compound & space group & method & remark & result \\
\hline
MnZnP2O7 & C2 & r2SCAN & another spin order may be lower & net moment 5.00 μB per formula unit \\
indium iridium oxide In$_2$IrO$_6$ & P321 & r2SCAN & - & net magnetic moment 0.00 μB/formula unit \\